When FeTiO3 (Cc) is calculated with r2SCAN+U, the electric field gradient (EFG) Vzz at iron nuclei is 15.8 ×10²¹ V/m², the electric field gradient asymmetry η at the iron nucleus is 0.24, the electric field gradient (EFG) Vzz at titanium nuclei is 1.98 ×10²¹ V/m², the electric field gradient asymmetry η at the titanium nucleus is 0.60, the absolute value of the nuclear quadrupole coupling constant of titanium is 11.8 MHz and the highest zero-field quadrupole resonance frequency of the Ti nuclei is 2.43 MHz.